Computed values

## Rb3CeBi2Te6 (space group C2/m)
HSE06 results
calculated E_g: 2.40 eV

## tetragonal Rb2TlTaO4 (space group I-4)
HSE06 results
calculated E_g: 3.77 eV

## monoclinic Rb4Fe2O5(10-1) surface (space group C2/c), outermost layer Rb, subsurface half a layer of O and Rb2Fe2O3
r2SCAN+U results
shift of the outer Rb atoms toward the vacuum, relative to the slab midplane: 0.07 Å

## trigonal CsMgSbBr6 (space group P312), at p = 3 GPa
r2SCAN+D3(BJ) results
lowest ω_opt(Γ) (< 0 if imaginary): -35.28 1/cm
average high-frequency dielectric constant: 3.816
mean long-wavelength refractive index: 1.953
signed birefringence (n_ε − n_ω): -0.097

## orthorhombic PbCrO(BO3) (space group Pnma)
r2SCAN+U results
C11: 83.7 GPa
C12: 46.7 GPa
C13: 84.2 GPa
C22: 225 GPa
C23: 82.6 GPa
C33: 141 GPa

## monoclinic MnPd8Pt2 (space group C2/m)
r2SCAN results
density of states at the Fermi level with spin-orbit coupling: 1.20 per eV per atom

## Ca4GaSnN2 (space group Amm2)
r2SCAN results
CIE L*: 73
a*: 1
CIELAB b*: 9
C*_ab: 9

## tetragonal YMn2Ge2 (space group I4/mmm), neutral native Ge interstitial, 25-atom supercell
HISS results
density of states within about 0.4 eV of the Fermi energy: 0.250 states/eV per atom
spin polarization ratio near the Fermi energy: -31.99 %
total spin magnetic moment of the cell: 38.64 μ_B
maximum spin magnetic moment on a single atom: 4.139 μ_B

## tetragonal Ba3BN3 (space group P4/mmm)
HSE06 + spin-orbit coupling results
undoped electrical conductivity over relaxation time at 900 K: 0.0023 ×10¹⁸ per Ω m s

## tetragonal IrZn2 (space group P4/mmm)
r2SCAN results
bulk modulus K: 142 GPa

## LiAlSiO4 (space group I-4)
PET-MAD-S 1.6 (machine-learned potential) results
VRH shear modulus G: 43.73 GPa
Young's modulus (Voigt–Reuss–Hill average): 107.2 GPa
stiffness matrix element C11: 108.1 GPa
stiffness matrix element C12: 23.97 GPa
stiffness matrix element C13: 54.89 GPa
stiffness matrix element C33: 111.6 GPa

## rhombohedral Ca3ScAl8 (space group R3m)
r2SCAN results
C11: 136 GPa
C12: 34.1 GPa
C13: 34.3 GPa
C33: 135 GPa
C44: 51.8 GPa
C14: 1.7 GPa

## triclinic C9H18N4O2 (space group P-1)
r2SCAN+rVV10 results
2p-projected electron count per C site in the occupied bands: 2.7
occupied C 2p band centre relative to the VBM: -5.51 eV
1s-projected electron count per H site in the occupied bands: 0.7
occupied H 1s band centre relative to the VBM: -5.69 eV
2p-projected electron count per O site in the occupied bands: 4.7
occupied O 2p band centre relative to the VBM: -3.27 eV

## Ba2Ge2Se5 (space group Pnma), at 300 K
r2SCAN+rVV10 results
median free path of the heat carriers: 23 nm
median velocity of the phonons responsible for heat conduction: 1.6 km/s
median τ_ph (heat carriers): 12 ps

## SrIn(PO4)2 (space group C2/m)
r2SCAN results
shortest P–O distance: 1.53 Å
shortest In–O distance: 2.11 Å
shortest Sr–O distance: 2.54 Å

## orthorhombic V12Fe3Ni (space group Pmmm)
r2SCAN results
Fermi-level DOS projected onto V 3d orbitals (per eV per V atom): 0.62
Fermi-level DOS projected onto Fe 3d orbitals (per eV per Fe atom): 0.62
Fermi-level DOS projected onto Ni 3d orbitals (per eV per Ni atom): 0.45

## hexagonal GdInO3 (10-10)/chalcopyrite MgGeP2 (001) heterostructure
r2SCAN+rVV10 with HSE06 band edges results
remark: 4f levels left out
band offset VBM(GdInO3) − VBM(MgGeP2): -2.43 eV
band offset CBM(GdInO3) − CBM(MgGeP2): -0.98 eV

## rhombohedral Ca3Ni8Zn (space group R3m)
r2SCAN results
average Ca Bader charge: 1.26 e
average Ni Bader charge: -0.49 e
average Zn Bader charge: 0.13 e

## hexagonal LiAsF6·3H2O (space group P6_3mc), electron carriers
HSE06 + spin-orbit coupling results
Seebeck coefficient S at T = 900 K and doping concentration 1e+18 cm⁻³: -624 uV/K
Seebeck coefficient S at T = 900 K and doping concentration 1e+19 cm⁻³: -426 uV/K
Seebeck coefficient S at T = 900 K and doping concentration 1e+20 cm⁻³: -234 uV/K
Seebeck coefficient S at T = 900 K and doping concentration 1e+21 cm⁻³: -69 uV/K

## triclinic C12H8FN2O2V (space group P-1)
r2SCAN+rVV10 results
calculated E_g: 2.80 eV

## tetragonal platinum monosulfide, uniaxial strain ε = +1% along [100]
PET-OMat-S (machine-learned potential) results
E(ε) − E(0): 0.762 meV per atom
uniaxial stress (tension positive): 1.308 GPa

## rhombohedral KHf2(AsO4)3 (space group R-3c)
r2SCAN results
calculated E_g: 5.06 eV

## monoclinic PbGe(PO4)2 (space group C2/c), 300 K
r2SCAN results
cubic anharmonic force as a percentage of the harmonic force at classical thermal displacements: 13
percentage contribution of four-phonon processes to the scattering of heat-carrying phonons: 14
percentage of κ_lat carried by phonon coherences: 25

## rhombohedral PdTi3Se6 (space group R-3)
HSE06 results
calculated E_g: 0.00 eV

## Lu5Ir2 (space group C2/c), (110) surface, 11.6 Å film
BLYP results
remark: doubtful: it includes the strain energy of another functional's geometry
surface formation energy: 1.13 J/m²

## hexagonal Sc6IrSb2(11-20) surface (space group P-62m), outermost layer Sc, subsurface 2 Sc
r2SCAN results
workfunction: 3.12 eV

## tetragonal SrPbWMoO8 (space group I-4)
HSE06+BSE results
exciton binding energy (lowest direct state): 1.120 eV
optical gap (lowest bright exciton): 3.735 eV
index of refraction n at a wavelength of 589 nm accounting for electron-hole attraction: 2.232

## tetragonal GaAl4N2P3 (space group I-4m2)
PET-OMAD-S (machine-learned potential) results
VRH shear modulus G: 53.59 GPa
Young's modulus (Voigt–Reuss–Hill average): 138.7 GPa
stiffness matrix element C11: 197.0 GPa
stiffness matrix element C12: 56.97 GPa
stiffness matrix element C13: 93.19 GPa
stiffness matrix element C33: 133.9 GPa

## cubic BaSrTiNbO6 (space group F-43m)
PBEsol results
lowest ω_opt(Γ) (< 0 if imaginary): 86.80 1/cm
total EPC strength λ: 0.183
electronic mean free path ℓ at room temperature: 14.63 nm

## BaIr2Sb2 (space group P21/m)
r2SCAN results
heat of formation: -0.58 eV per atom

## tetragonal Ag6TaVSe8 (space group P-4m2)
r2SCAN+rVV10 results
average Ag Bader charge: 0.28 e
average Ta Bader charge: 1.73 e
average V Bader charge: 1.40 e
average Se Bader charge: -0.60 e

## rhombohedral GaAl2Si4As3 (space group R3m)
r2SCANh results
calculated E_g: 1.29 eV